Calculated properties

monoclinic ZnNi2GeO5 (P21/m) was studied in PET-OMat, harmonic, at constant volume, on a structure that the potential relaxed and DFT didn't, where its harmonic vibrational heat capacity at T = 298 K using a machine-learning force field (MLFF) equals 175.5 J/(mol K).

Within PET-MAD, harmonic, at constant volume, on a structure that the potential relaxed and DFT didn't, Zn2AuSbO6 (P2/m) is found to have a harmonic vibrational heat capacity at T = 298 K using a machine-learning force field (MLFF) of 191 J/(mol K).

Within a learned potential, harmonic, at constant volume, without any electrons' part, on a structure that the potential relaxed and DFT didn't, pyroxene-type BiGaO3 is found to have a harmonic vibrational heat capacity at T = 298 K using a machine-learning force field (MLFF) of 98.5 J/(mol K).

La2V2Ge3 (Pm) was studied in PET-OMat, harmonic, at constant volume, on a structure that the potential relaxed and DFT didn't, where its harmonic vibrational heat capacity at T = 298 K using a machine-learning force field (MLFF) equals 166.6 J/(mol K).

triclinic LaYCrO6 (P-1) was studied in PET-MAD, harmonic, at constant volume, on a structure that the potential relaxed and DFT didn't, where its harmonic vibrational heat capacity at T = 298 K using a machine-learning force field (MLFF) equals 172.8 J/(mol K).

Within a learned potential, harmonic, at constant volume, without any electrons' part, on a structure that the potential relaxed and DFT didn't, Y3Zr9Pt9Au3Sb16 (R3) is found to have a harmonic vibrational heat capacity at T = 298 K using a machine-learning force field (MLFF) of 960 J/(mol K).

Within PET-MAD, harmonic, at constant volume, on a structure that the potential relaxed and DFT didn't, orthorhombic LaNiB (Cmce) is found to have a harmonic vibrational heat capacity at T = 298 K using a machine-learning force field (MLFF) of 64.8 J/(mol K).

monoclinic Ga2S3 was studied in a learned potential, harmonic, at constant volume, without any electrons' part, on a structure that the potential relaxed and DFT didn't, where its harmonic vibrational heat capacity at T = 298 K using a machine-learning force field (MLFF) equals 109.5 J/(mol K). In the lab, Ga2S3 (Cc) shows a heat capacity of 24.999 cal/(mol K) (298 K).

Within PET-MAD, harmonic, at constant volume, on a structure that the potential relaxed and DFT didn't, tetragonal Ir3Cu5 (P4/nmm) is found to have a harmonic vibrational heat capacity at T = 298 K using a machine-learning force field (MLFF) of 190.4 J/(mol K).

Within PET-MAD, harmonic, at constant volume, on a structure that the potential relaxed and DFT didn't, triclinic ZrMoO5 (P-1) is found to have a harmonic vibrational heat capacity at T = 298 K using a machine-learning force field (MLFF) of 130.2 J/(mol K).

Within PET-MAD, harmonic, at constant volume, on a structure that the potential relaxed and DFT didn't, monoclinic Ir4B (P21/m) is found to have a harmonic vibrational heat capacity at T = 298 K using a machine-learning force field (MLFF) of 109.5 J/(mol K).

Y2Cu5Bi (Amm2) was studied in PET-MAD, harmonic, at constant volume, on a structure that the potential relaxed and DFT didn't, where its harmonic vibrational heat capacity at T = 298 K using a machine-learning force field (MLFF) equals 191.2 J/(mol K).

Within PET-MAD, harmonic, at constant volume, on a structure that the potential relaxed and DFT didn't, tetragonal Mg2Ti3 (P4/nmm) is found to have a harmonic vibrational heat capacity at T = 298 K using a machine-learning force field (MLFF) of 115.0 J/(mol K).

Within a learned potential, harmonic, at constant volume, without any electrons' part, on a structure that the potential relaxed and DFT didn't, orthorhombic YSbTe (Pnma) is found to have a harmonic vibrational heat capacity at T = 298 K using a machine-learning force field (MLFF) of 72.6 J/(mol K).

Within PET-MAD, harmonic, at constant volume, on a structure that the potential relaxed and DFT didn't, La2Mg2Te5 (P-4m2) is found to have a harmonic vibrational heat capacity at T = 298 K using a machine-learning force field (MLFF) of 216.0 J/(mol K).

monoclinic Na3LiMg4Al2P6O24 (Cc) (element: Mg) was studied in a learned potential, harmonic, at constant volume, on a structure that the potential relaxed and DFT didn't, where its harmonic vibrational heat capacity at T = 298 K using a machine-learning force field (MLFF) equals 640 J/(mol K).

Within PET-OMat, harmonic, at constant volume, on a structure that the potential relaxed and DFT didn't, LaCo2As3 (Pbcm) is found to have a harmonic vibrational heat capacity at T = 298 K using a machine-learning force field (MLFF) of 141.6 J/(mol K).